| compound | symmetry | functional | total magnetic moment [μB/formula unit] |
|---|---|---|---|
| BaGd2PdO5 | #127 | r²SCAN | 0.00 |